First-principles data

We ran the RPA on formation and cohesion (on PBEsol's orbitals) on Ti3Al (P63/mmc) and found that its RPA atomization energy per atom is 4.36 eV atom⁻¹. We ran LDA on B4 ZnO and found that its lowest Γ-point phonon frequency excluding acoustic modes (imaginary reported as negative) is 94.64 cm^-1. We ran PET-OMAD-S (machine-learned potential) on B3Sb2As (Imm2) and found that its vt (polycrystal) is 3.576 km s⁻¹ and its elastic Debye temperature θD is 464.1 K. We ran PBE on Y3NbO7 (Cmcm) and found that its calculated bandgap energy is 2.88 eV. We ran an independent-particle absorption spectrum (r²SCAN, shifted to HSE06's gap) on CdSiSe2S (C2221) and found that its 589 nm birefringence is 0.050, its refractive index at 589 nm is 2.47 and its calculated energy of the absorption threshold above the fundamental gap is 0.17 eV. We ran r²SCAN+rVV10 on Cs2SiP2 (Ibam) and found that its E_form is -0.64 eV atom⁻¹. When Al₂ScYN₄ (R3̄m) is calculated with PBEsol (remark: without LO-TO splitting), the top zone-centre optical mode is 710 cm^-1. We ran PBEsol on AlHfCN (P3m1) and found that its E_form is -0.44 eV atom⁻¹.